crystal	space group	case	theory	remark	result
monoclinic ZrO₂	P2₁/c	chlorine–germanium defect pair (ClO–GeZr)	HSE06	Cl_O–Ge_Zr(+5) may not be converged; the host may rearrange around Cl_O–Ge_Zr(+5)	metastable transition level ε(4+/5+) measured from the VBM 0.78 eV; metastable transition level ε(4+/5+) measured down from the CBM 4.43 eV
beta-Si₃N₄	-	carbon–magnesium defect pair (CSi–MgSi)	r2SCAN	-	metastable transition level ε(3−/2−) measured from the VBM 4.34 eV
β-Ga₂O₃	-	nitrogen–gallium defect pair (N_O–Gaᵢ)	r2SCAN	N_O–Ga_i(+4) may not be converged	metastable transition level ε(3+/4+) measured from the VBM -0.14 eV
sapphire (Al₂O₃)	-	magnesium–copper defect pair (Mg_Al–Cuᵢ)	r2SCAN	Mg_Al–Cu_i can rearrange into a lower defect	metastable transition level ε(−/0) measured from the VBM 7.18 eV